RhZnAl2 in I4/mmm was studied in DFT (r2SCAN), where its unit cell volume equals 221.1 Å³ and its number of atoms in the cell equals 16.
Within PET-OMat-S (machine-learned potential), FeCoPtNi in Pmmm is found to have a unit-cell volume (Z = 1) of 49.57 Å³.
Within DFT (r2SCAN), 2H-LiNbS2 in P63/mmc is found to have a unit cell volume of 126.7 Å³ and a number of atoms in the cell of 8.
Within r²SCAN+rVV10, CsPt2Se3 in R-3m is found to have a volume of the unit cell (hexagonal axes) of 1004 Å³, a number of atoms in the cell of 36 and a volume per atom of 27.88 Å³.
Within r²SCAN+U+rVV10, Tl4BaCu3O6 in C2/m is found to have a volume of the unit cell of 562.0 Å³ and a number of atoms in the cell of 28.
Y2TaReN6 in R3 was studied in DFT (r2SCAN), where its volume of the conventional unit cell (hexagonal axes, Z = 3) equals 369.9 Å³.
Fe3NiP2 in Pmn2_1 was studied in DFT-PBEsol, where its cell volume (12 atoms) equals 126.9 Å³.
CsCl-type ZrNi was studied in DFT-PBEsol, where its unit cell volume equals 31.75 Å³ and its number of formula units Z equals 1.
GeSiS3 in P2_1/c was studied in r²SCAN+rVV10, where its unit-cell volume (20 atoms) equals 462.6 Å³.
CsLa2CuSe6 in C2/m was studied in DFT (r2SCAN), where its volume of the unit cell (40 atoms) equals 1211 Å³.
Within PET-OMat-S (machine-learned potential), half-Heusler ZrRhSb is found to have a unit-cell volume of 253.4 Å³ and a number of atoms in the cell of 12.
Within PET-OMAD-S+D3(BJ) (machine-learned potential), Sn2S3Se in P3m1 is found to have a volume of the conventional unit cell of 261.2 Å³, a number of formula units Z of 2 and a volume per atom of 21.77 Å³.
Within LAK, cubic MgRbF3 is found to have a unit-cell volume of 66.52 Å³ and a number of atoms in the cell of 5.
NiAlTeO6 in P1 was studied in r²SCAN+U, where its conventional cell volume equals 95.49 Å³ and its number of atoms in the cell equals 9.
Cs2Rb3PuO6 in C2/m was studied in r²SCAN+U, where its cell volume equals 528.2 Å³, its number of atoms in the cell equals 24 and its volume per atom equals 22.01 Å³.
β-Co was studied in DFT (r2SCAN), where its cell volume V (4 atoms) equals 43.73 Å³.
Within r²SCAN+U+rVV10, dittmarite-type KMnPO4·H2O is found to have a unit-cell volume (20 atoms) of 225.6 Å³ and a volume per atom of 11.28 Å³.
ordered AlAs0.25Sb0.75 in Pmm2 was studied in DFT-PBEsol, where its volume of the conventional unit cell equals 219.8 Å³, its number of atoms in the cell equals 8 and its volume per atom equals 27.48 Å³.
NaCuSe in P-6m2 was studied in vdW-DF, where its cell volume V (3 atoms) equals 67.36 Å³.
ordered Zn0.8Hg0.2O in I4/m was studied in DFT-PBEsol, where its unit cell volume equals 213.2 Å³ and its number of atoms in the cell equals 20.
Within DFT-PBEsol, NbWPtAl3 in R3m is found to have a unit cell volume (hexagonal axes, Z = 3) of 269.2 Å³.
Within SevenNet-0 (machine-learned potential), La4AgSe7 in C2/m is found to have a unit-cell volume of 683.3 Å³ and a number of formula units Z of 2.
Ta3GeS4O in P-6m2 was studied in DFT-PBE, where its unit cell volume equals 174.4 Å³ and its number of atoms in the cell equals 9.
Within DFT (r2SCAN), Tl2Sr(SeO4)2 in R-3m is found to have a unit-cell volume (hexagonal axes) of 637.7 Å³, a number of formula units Z of 3 and a volume per atom of 16.35 Å³.
Within SevenNet-l3i5 (machine-learned potential), Fe4Co3Ni in Pmm2 is found to have a unit cell volume (8 atoms) of 89.14 Å³.
WTiSiGe3 in C2 was studied in DFT-PBEsol, where its conventional cell volume (12 atoms) equals 177.5 Å³.
Within DFT (r2SCAN), ordered In0.5Ga0.5BO3 in R-3 is found to have a volume of the unit cell (hexagonal axes, 30 atoms) of 284.7 Å³ and a volume per atom of 9.490 Å³.
ordered MgSn0.25Ge0.25Si0.5N2 in P1 was studied in DFT-PBEsol, where its unit-cell volume (16 atoms) equals 187.0 Å³.
Within DFT (r2SCAN), CsLiCdF6 in P-31c is found to have a conventional cell volume (18 atoms) of 326.2 Å³.
TaW6Mo in P4/mmm was studied in hybrid DFT (HSE06), where its volume of the unit cell (8 atoms) equals 128.0 Å³.
Within PET-OMAD-S (machine-learned potential), TiTaRe2Mo2 in Imm2 is found to have a unit-cell volume (Z = 2) of 194.7 Å³ and a volume per atom of 16.23 Å³.
Within PET-OMAD-S (machine-learned potential), LaRu2Ga2C in P4/mmm is found to have a unit cell volume of 93.89 Å³ and a number of atoms in the cell of 6.